Calculated properties

The (001) surface of CaSe2O5 (Pbca) (ending in O over O) was studied in r²SCAN, where its tensile surface stress τ averaged over in-plane directions equals -0.2 N/m. the AgTe3 (1 1 0) surface (#229) (terminated by a half-occupied layer of Te over AgTe) was studied in r2SCAN+rVV10, where its tensile surface stress τ averaged over in-plane directions equals 0.8 N/m. the In6Mg5Sn (1 2 3) surface (#71) (terminated by In6Mg5Sn over In6Mg5Sn) was studied in r²SCAN, where its tensile surface stress τ averaged over in-plane directions equals 1.1 N/m. the spinel tin nitride (1 1 1) surface (terminated by a half-occupied layer of Sn over Sn and 3 N) was studied in r²SCAN, where its tensile surface stress τ averaged over in-plane directions equals -1.4 N/m. the Ba7Ge6 (1 2 1) surface (#62) (terminated by Ba (out of BaGe) over Ba, a half-occupied layer of Ba4Ge4, Ba3Ge, Ge, Ge (out of BaGe) and Ba) was studied in r²SCAN, where its tensile surface stress τ averaged over in-plane directions equals 0.6 N/m. Within r2SCAN+U, the K2NiO2 (1 1 0) surface (#139) (terminated by K2NiO2 over K2NiO2) is found to have a tensile surface stress τ averaged over in-plane directions of 0.5 N/m. The (010) surface of SrGa2S4 (Cccm) (ending in half a plane of Sr over S) was studied in r²SCAN, where its tensile surface stress τ averaged over in-plane directions equals -0.3 N/m. the Ag2S3Te (1 1 0) surface (#36) (terminated by 2 S over Ag) was studied in r2SCAN+rVV10, where its tensile surface stress τ averaged over in-plane directions equals 0.3 N/m. The (010) surface of Na2YbCdSb2 (Pmc21) (ending in Na over Sb) was studied in r2SCAN+rVV10, where its tensile surface stress τ averaged over in-plane directions equals -0.2 N/m. Within r²SCAN, the (01-12) surface of Y2Ir3Al (R-3m) (ending in half a plane of IrAl over Y) is found to have a tensile surface stress τ averaged over in-plane directions of 2.6 N/m. the ThCr2Si2-type As2Ni2Pr (1 0 3) surface (terminated by Ni over As) was studied in r²SCAN, where its tensile surface stress τ averaged over in-plane directions equals 1.2 N/m. Within r²SCAN, the D022 Ga3Hf (1 1 2) surface (#139) (terminated by Ga3Hf over Ga3Hf) is found to have a tensile surface stress τ averaged over in-plane directions of 1.4 N/m. Within r²SCAN, the B3C2Nb4 (0 1 0) surface (#63) (terminated by NbC over NbC and Nb) is found to have a tensile surface stress τ averaged over in-plane directions of 3.0 N/m. Within r²SCAN, the Ga2La (10-11) surface (#191) (terminated by Ga over La) is found to have a tensile surface stress τ averaged over in-plane directions of 0.8 N/m. Within r²SCAN, the monoclinic perovskite bismuth manganite (1 1 1) surface (#15) (terminated by O (out of BiO) over a half-occupied layer of O, Bi (out of BiO) and Bi) is found to have a tensile surface stress τ averaged over in-plane directions of 1.7 N/m. Within r²SCAN, the Aurivillius-phase barium bismuth niobate (1 1 0) surface (terminated by a half-occupied layer of O over BaBi2Nb2O3) is found to have a tensile surface stress τ averaged over in-plane directions of -1.7 N/m. Within r2SCAN+rVV10, the Bi2Pd2Sr (1 0 1) surface (#129) (terminated by PdBi over PdBi and Sr) is found to have a tensile surface stress τ averaged over in-plane directions of 1.4 N/m. the Mg5Pd2 (0001) surface (#194) (terminated by a half-occupied layer of Mg over 3 Mg) was studied in r²SCAN, where its tensile surface stress τ averaged over in-plane directions equals 1.3 N/m. Within r²SCAN, the η-AuSn4 (1 1 0) surface (#68) (terminated by Sn over Sn) is found to have a tensile surface stress τ averaged over in-plane directions of 1.1 N/m. The (011) surface of AsPO5 (P212121) (ending in O over O, P and 2 O) was studied in r²SCAN, where its tensile surface stress τ averaged over in-plane directions equals -1.1 N/m. the Al3Zr5 (1 0 1) surface (#140) (terminated by Zr over Al) was studied in r²SCAN, where its tensile surface stress τ averaged over in-plane directions equals 0.8 N/m. The (105) surface of La5AgZn4 (P4/mmm) (ending in La5AgZn4 over La5AgZn4) was studied in r²SCAN, where its tensile surface stress τ averaged over in-plane directions equals 0.7 N/m. the orthorhombic distrontium germanide (1 0 1) surface (terminated by SrGe over Sr) was studied in r²SCAN, where its tensile surface stress τ averaged over in-plane directions equals 0.1 N/m. Within r2SCAN+rVV10, the AsCa2OSbSr2 (1 0 0) surface (#107) (terminated by AsCa2OSbSr2 over AsCa2OSbSr2) is found to have a tensile surface stress τ averaged over in-plane directions of 0.3 N/m. The (110) surface of Zr3Al2O (P4132) (ending in 2 Zr over 2 Al) was studied in r²SCAN, where its tensile surface stress τ averaged over in-plane directions equals 1.7 N/m. Within r²SCAN, the titanium dioxide-II (1 1 0) surface (#60) (terminated by O over Ti) is found to have a tensile surface stress τ averaged over in-plane directions of 2.3 N/m. the β-tellurium dioxide (1 0 6) surface (#61) (terminated by O (out of TeO) over TeO (out of TeO2), O, O (out of TeO2), Te (out of TeO) and TeO) was studied in r2SCAN+rVV10, where its tensile surface stress τ averaged over in-plane directions equals 0.4 N/m. Within r²SCAN, the Ba2IrO6 (10-10) surface (#186) (terminated by a half-occupied layer of Ba over O) is found to have a tensile surface stress τ averaged over in-plane directions of -0.2 N/m. Within r²SCAN, the RhTi (1 0 1) surface (#123) (terminated by RhTi over RhTi) is found to have a tensile surface stress τ averaged over in-plane directions of 2.6 N/m. Within r2SCAN+rVV10, the (001) surface of Ba3Al2P4 (Pnma) (ending in P over 2 Al) is found to have a tensile surface stress τ averaged over in-plane directions of -0.3 N/m. Within r²SCAN, the AlBaGe (0001) surface (#187) (terminated by a half-occupied layer of Ba over AlGe) is found to have a tensile surface stress τ averaged over in-plane directions of 0.7 N/m. The (11-20) surface of HgIn4As4Se (R3m) (ending in HgIn4As4Se over HgIn4As4Se) was studied in r2SCAN+rVV10, where its tensile surface stress τ averaged over in-plane directions equals 0.5 N/m.